| crystal | symmetry | theory | result |
|---|---|---|---|
| alpha-TiO | C2/m | MACE-MPA-0 (machine-learned potential) | volume of the unit cell (Z = 10) 217.0 Å³ |
| AlBAs2 | P3m1, no. 156 | PBE+D3 | cell volume V (8 atoms) 147.2 Å³; volume per atom 18.40 Å³ |